r2SCAN meta-GGA run on BaPd5Ge2 in Immm finished: bulk modulus B_0 = 96 GPa